Simulation summary

monoclinic K3PaS6Sn2 [No. 12] was studied in r²SCAN+rVV10 with HSE06 band edges, where its p-type pinning energy E_pin(p) − E_VBM equals 0.28 eV and its depth of the n-type pinning level below E_C equals 1.04 eV.
Within DFT-r2SCAN, a neutral Cu vacancy in LaCuSe2 [P21/c] (Cu-rich) is found to have a defect formation energy (no ionic relaxation) of 0.45 eV.
Within r²SCAN with HSE06 band edges, N on O's site in Zn2TiO4 [P4322] (site 8d at 0.02 0.26 0.25, in the growth that favours it most) is found to have a formation energy at the VBM for charge state +2 of 0.59 eV, a formation energy at the VBM for charge state +1 of 1.23 eV, a formation energy at the VBM for charge state 0 of 2.58 eV and a formation energy at the VBM for charge state -1 of 4.17 eV.
Within DFT-r2SCAN, rhombohedral BaGa4Pd2Rh [No. 166] is found to have an ω_p of 4.64 eV, a root-mean-square Fermi velocity of 6.02 ×10⁵ m/s, a ρλ of 15.1 ×10⁻¹⁶ Ω m², a min. plasma freq. of 2.40 eV, a ħω_p (max) of 5.42 eV and a figure of merit ρλ along the optimal transport axis of 11.5 ×10⁻¹⁶ Ω m².
tetragonal MgRh2Zn [No. 123] was studied in DFT-r2SCAN, where its ε_2 at 3 eV excluding the intraband (Drude) term equals 11 and its ε_2 at 5 eV excluding the intraband (Drude) term equals 4.5.
The (10-10) surface plane of rhombohedral Ni4Sc3Y [No. 166] (3.8-Å-thick slab) was studied in r²SCAN+rVV10, where its E_vac − E_F equals 2.72 eV.
A random mixed crystal of LaY0.125In0.875O3 [No. 62] was studied in DFT-HSE06, where its computed bandgap energy equals 4.58 eV.
rhombohedral Bi2CdCs4 [No. 166] (temperature: 300) was studied in Boltzmann equation in PET-MAD, on a structure that the potential relaxed and DFT didn't, where its directionally averaged lattice contribution to the thermal conductivity at 300 K (MLFF + BTE) equals 0.25 W m-1 K-1, its κ_L along the highest-κ_L direction (BTE, MLIP, 300 K) equals 0.26 W m-1 K-1, its lattice thermal conductivity along the least conductive direction at 300 K (BTE, machine-learned potential) equals 0.22 W m-1 K-1, its ratio of largest to smallest principal lattice thermal conductivity at 300 K from the phonon Boltzmann equation with a machine-learnt potential equals 1.17, its orientation-averaged phonon thermal conductivity at 300 K excluding phonon-isotope scattering (BTE with MLIP force constants) equals 0.25 W m-1 K-1 and its mode-averaged relative phonon linewidth ⟨Γ/ω⟩ (MLFF + BTE, 300 K) equals 7.01 %.
Within DFT-HSE06, the Sn_{W} defect in 2H-Se2W [No. 194] is found to have a zero-phonon transition energy for electron capture by the q = 0 defect of 0.93 eV, a lattice reorganization energy λ (e⁻ capture, initial q = 0) of 0.07 eV, a photoluminescence peak energy for radiative recombination of a conduction-band electron with the defect in charge state 0 of 0.86 eV and a spectral width of the emission at T = 300 K (e⁻ capture, initial q = 0) of 0.14 eV.
TaNbS4 [Pm] was studied in r²SCAN+rVV10, where its E_hull equals 0.0 meV atom⁻¹, its D_calc equals 5.64 g/cm³, its spin-orbit-corrected formation energy per atom equals -1.220 eV atom⁻¹ and its E_coh (SOC) equals 5.69 eV atom⁻¹.
Within r²SCAN+rVV10, amorphous Sn42Ga38Zn20 oxide (remark: a learned potential made the glass; this method failed its lab check; its conductivities tend to be low) is found to have an AF thermal conductivity at 100 K of 0.454 W m-1 K-1, an AF thermal conductivity at 150 K of 0.607 W m-1 K-1, an AF thermal conductivity at 200 K of 0.712 W m-1 K-1, an AF thermal conductivity at 250 K of 0.784 W m-1 K-1, an AF thermal conductivity at 400 K of 0.898 W m-1 K-1 and an AF thermal conductivity at 500 K of 0.933 W m-1 K-1.
Experiment gives AlO3Sc (perovskite, Pnma) a shear modulus of 140 GPa (isotropic aggregate). hexagonal AlO3Sc [No. 185] was studied in DFT-r2SCAN, where its elastic shear modulus equals 112 GPa and its Young's modulus E equals 284 GPa.
Within DFT-r2SCAN, tetragonal Ag2Au3 [No. 139] is found to have an intraband plasma frequency Ω_p of 8.5 eV, an RMS Fermi speed of 1.36 ×10⁶ m/s, a logarithmic average phonon frequency ω_log of 9.3 meV, an Allen–Dynes root-mean-square phonon frequency ω_2 of 11 meV, a product λ⟨ω²⟩ of electron-phonon coupling strength and mean-square phonon energy of 24 meV² and a phonon energy at which the cumulative electron-phonon coupling λ(ω) reaches half its total of 9.5 meV.
Within BEEF-vdW, hexagonal CoNbRu [No. 194] is found to have a compression modulus of 238 GPa.
The Si_{Mg} defect in orthorhombic MgN2Si was studied in DD-RSH-CAM, where its transition level ε(−2/−4) measured from the VBM equals 6.43 eV and its transition level ε(−2/−4) measured down from the CBM equals 0.01 eV.
Within r²SCAN+rVV10, tetragonal CaLa2Sb2 [No. 127] is found to have a spectral reflectance R(λ) at 450 nm of 41 %, a spectral reflectance R(λ) at 550 nm of 36 %, a spectral reflectance R(λ) at 633 nm of 37 % and a spectral reflectance R(λ) at 650 nm of 36 %.
Within r²SCAN+rVV10, trigonal Al2Se3 [No. 156] (absolute temperature 600 K) is found to have a phonon frequency at which cumulative κ_lat reaches 50% of the total of 71 1/cm and a phonon frequency at which cumulative κ_lat reaches 90% of the total of 123 1/cm.
Within DFT-r2SCAN, trigonal GaIn2N6Sc3 [No. 156] ([1-100]–[0001] shear strain: +1.12%) (remark: without LO-TO splitting) is found to have a top zone-centre optical mode of 682 1/cm.
orthorhombic BaN2O2Si2 [No. 36] was studied in DFT-r2SCAN, where its mean net atomic charge of Ba from Bader analysis equals 1.62 e, its mean net atomic charge of Si from Bader analysis equals 3.23 e, its mean net atomic charge of O from Bader analysis equals -1.62 e and its mean net atomic charge of N from Bader analysis equals -2.41 e.
Within DFT-HSE06, monoclinic BiIn2MnSe6 [No. 15] is found to have a computed single-spin-channel band gap of 2.10 eV.
orthorhombic GeMgSe2 [No. 36] was studied in DFT-PBEsol, where its D_calc equals 4.200 g/cm³, its nearest-neighbor distance averaged over all atoms equals 2.592 Å, its unit-cell parameter a equals 4.025 Å, its lattice constant b equals 14.49 Å, its lattice constant c equals 6.910 Å and its mean distance d_avg of the 5 nearest atoms from the Ge site equals 2.784 Å.
The N_{S} defect in triclinic Ge8SSe7 [No. 2] was studied in r²SCAN+rVV10 with HSE06 band edges (remark: further charges may be stable), where its number of singly occupied orbitals in the 0 charge state equals 1 and its number of singly occupied orbitals in the -1 charge state equals 0.00.
monoclinic Cu2Pd8Sc [No. 12] was studied in DFT-r2SCAN, where its Sc-3d N(E_F) per eV per Sc atom equals 0.17, its Pd-4d N(E_F) per eV per Pd atom equals 0.65 and its Cu-3d N(E_F) per eV per Cu atom equals 0.19.
Within r²SCAN+rVV10, monoclinic Cl6NbRb [No. 15] is found to have an electric field gradient V_zz at Rb of -0.23 ×10²¹ V/m², an asymmetry parameter η of the Rb EFG tensor of 0.28, an absolute value of eQV_zz/h at the rubidium nucleus of 0.757 MHz, a highest zero-field quadrupole resonance frequency of the Rb nuclei of 0.384 MHz, an electric field gradient V_zz at Nb of -0.26 ×10²¹ V/m² and an asymmetry parameter η of the Nb EFG tensor of 0.18.
Within r²SCAN+U, triclinic C4CdFe3O12 [No. 1] is found to have an effective electron mass at 12° to the [11−1] direction of 0.68 m0, an effective electron mass at 6° to the [1−10] direction of 0.71 m0 and an effective electron mass at 3° to the [111] direction of 2.1 m0.
Within r²SCAN+rVV10, tetragonal Si3Ge(112) [diamond structure (110)] grown on zinc-blende BeTe(110) is found to have an interfacial separation energy per unit area of 1.78 J m-2, a closest atomic contact across the interface of 2.23 Å and an interface dipole of 0.56 eV.
trigonal Mg4Pd2Zn3 [No. 164] was studied in DFT-r2SCAN, where its Pd-4d N(E_F) per eV per Pd atom equals 0.12 and its Zn-3d N(E_F) per eV per Zn atom equals 0.004.
Within DFT-HSE06, rhombohedral AlAs6Ga6Sb [No. 160] is found to have a computed E_g (direct) of 0.534 eV.
triclinic C20H14F4I2N4O2 [No. 2] was studied in r²SCAN+rVV10, where its Pugh's ductility index (B/G) equals 2.44, its speed of sound (longitudinal) equals 3.15 km s⁻¹, its transverse sound velocity equals 1.62 km s⁻¹, its v_m equals 1.82 km s⁻¹, its Debye temperature T_D equals 241 K and its minimum lattice thermal conductivity equals 0.70 W m-1 K-1.
CsTlSiSe3 [P-1] was studied in r²SCAN+rVV10, where its electric field gradient V_zz at Cs equals 4.20 ×10²¹ V/m², its asymmetry parameter η of the Cs EFG tensor equals 0.26, its absolute value of eQV_zz/h at the cesium nucleus equals 0.348 MHz, its highest zero-field quadrupole resonance frequency of the Cs nuclei equals 0.074 MHz, its electric field gradient V_zz at Tl equals -12.9 ×10²¹ V/m² and its asymmetry parameter η of the Tl EFG tensor equals 0.55.
trigonal AsBO5Pb [No. 144] (absolute temperature 300 K) was studied in DFT-r2SCAN, where its median velocity of phonons carrying heat along the best-conducting direction equals 2.3 km s⁻¹.
In the lab, unstrained C (diamond, Fd-3m) shows a thermal conductivity of 2000 W/(m K) (type I). Within PET-OMAD-S (machine-learned potential), diamond (C) ([110]–[001] shear strain: +3%) is found to have a mean phonon thermal conductivity κ_ph at a temperature of 300 K of 2017 W m-1 K-1 and an average κ_L at 300 K (isotopically pure) of 2701 W m-1 K-1.